Computed values

* K₂NbBr₄Cl₂ (C2/m): HSE06 sizes of the largest moments within atomic spheres (Nb) 0.62 μB
* Ce6Mg23As (Fm-3m): r²SCAN electrons per atom (filled shells, Ce 5d) 2.8, band centre from the Fermi level (filled shells, Ce 5d) -1.35 eV, electrons per atom (filled shells, Ce 4f) 1.2, band centre from the Fermi level (filled shells, Ce 4f) -0.52 eV, electrons per atom (filled shells, As 4s) 1.5, band centre from the Fermi level (filled shells, As 4s) -10.50 eV
* Tl₃TiOF₅ (P1): HSE06 calculated least direct gap 4.92 eV, calculated band gap with spin-orbit coupling 4.60 eV, calculated least direct gap with spin-orbit coupling 4.76 eV
* CsCoAmSe₃ (Cmcm): r2SCAN+rVV10 formation energy -1.30 eV/atom
* Sr2Ag4GeSb3 (P-4m2): r2SCAN+rVV10 resistivity times mean free path along worst axis 85.2 ×10⁻¹⁶ Ω m²
* SrLaPd4In2 (P-6m2), (0001) surface, ending in half a plane of Sr over Pd: r²SCAN surface energy 0.87 J/m2
* Na2LiCuTe2 (P-4m2): HSEsol formation energy -0.89 eV/atom
* MgAl10O16 (R3m), at 600 K: r²SCAN cubic forces at classical thermal displacements percent of harmonic 16, four phonon percent of heat carrying phonons scattering 4, tunnelling percent of conductivity 15